r2SCAN+U gives BaHgNiF6 (P-31c) an E_form of -2.67 eV atom⁻¹.
DFT (r2SCAN) predicts that NbCo2Ir (No. 40) has an E_form of -0.25 eV atom⁻¹.
r2SCAN+SOC predicts that RhPt5 (C2/m) has an E_form of 0.00 eV atom⁻¹.
DFT (r2SCAN) predicts that NaZnAs (No. 129) has an E_form of -0.55 eV atom⁻¹.
DFT (r2SCAN) gives La2Rh8As (No. 38) an E_form of -0.54 eV atom⁻¹.
hybrid DFT (HSE06) predicts that InGa2AlO6 (No. 15) has an E_form of -2.14 eV atom⁻¹.
SCAN+rVV10 gives MnTe2 (No. 166) an E_form of -0.37 eV atom⁻¹. Experimentally, MnTe2 (Pa-3) has a formation enthalpy of -30 kcal/mol, or -0.434 eV/atom (298 K).
MS-PBEl gives SrSnWO6 (No. 149) an E_form of -2.15 eV atom⁻¹.
DFT (r2SCAN) gives LiScPtAl (No. 216) an E_form of -0.94 eV atom⁻¹.
DFT (r2SCAN) predicts that Rh2Al5 (No. 194) has an E_form of -0.80 eV atom⁻¹.
r2SCAN+rVV10 gives C4N5S3 (P-1) an E_form of 0.34 eV atom⁻¹.
rSCAN gives CuNi4Al5 (No. 123) an E_form of -0.60 eV atom⁻¹.
DFT (r2SCAN) gives ZrO2 (No. 137) an E_form of -3.71 eV atom⁻¹. In experiments on ZrO2 (monoclinic, P21/c), the formation enthalpy is -258.5 kcal/mol (298 K).
DFT (r2SCAN) gives La3ZnIn2 (No. 123) an E_form of -0.54 eV atom⁻¹.
DFT (r2SCAN) predicts that BiB2O4(OH) (P31) has an E_form of -2.00 eV atom⁻¹.
DFT (r2SCAN) gives LiGdCl4 (I41/a) an E_form of -2.42 eV atom⁻¹.